Simulation summary

formula & space group & case & theory & average isomer shift relative to EuF$_3$ [mm/s] \\
\hline
Eu$_2$GaO$_3$F & P4/nmm, tetragonal & Mössbauer hyperfine parameters of 151Eu & r2SCAN & -12.9 \\